First-principles data

[r2SCAN+rVV10] gadolinium chloride Gd2Cl3 (C2/m), T/K = 600: median MFP of heat-carrying phonons = 15 nm, v_median of heat-carrying phonons = 1.8 km s⁻¹, median τ of heat-carrying phonons = 8.1 ps
[r²SCAN] intermetallic Ag5Au2Ga2 (C2/m): bare Drude plasma energy = 6.96 eV, lowest of the three principal unscreened plasma energies = 5.86 eV, −ε1/ε2 at 633 nm = 1.5, αs (opaque sample) = 22 %, daylight transmittance of a 10 nm film = 35 %, hyperbolic spectral bandwidth Δ(ħω) = 0.00 eV
[r²SCAN] intermetallic FeNi2 (C2/m): plasma frequency ωp = 6.43 eV, root-mean-square Fermi velocity = 4.76 ×10⁵ m/s, interconnect figure of merit ρλ = 7.50 ×10⁻¹⁶ Ω m², min. plasma freq. = 5.63 eV, maximum plasma energy ħω_p = 7.62 eV, ρ0λ along the best axis = 4.34 ×10⁻¹⁶ Ω m²
[HSE06] Cu(NH3)2Br (C2/c), (001)-oriented surface, top layer H, then a half layer of Cu and NH, from the bulk band edges: surface IP = 4.5 eV
[r²SCAN] Cu2HgSnTeS3 (Cm): formation energy per atom = -0.3 eV/atom
[r²SCAN] intermetallic Nb2CoIr9 (P4/mmm): avg. Bader charge (Nb) = 1.67 e, avg. Bader charge (Co) = 0.66 e, avg. Bader charge (Ir) = -0.45 e
[r2SCAN with spin–orbit coupling] titanium chromium carbide TiCrC (P-62m): magnetocrystalline anisotropy constant = -0.68 MJ/m³, E_MCA = -0.13 meV per magnetic atom, spin part of the magnetisation = 0.49 T
[r²SCAN] rubidium thallium plutonium oxide Rb3TlPu2O9 (P-3m1): hole effective mass in the ab plane = 4.2 m₀, hole effective mass along the c axis = 1.3 m₀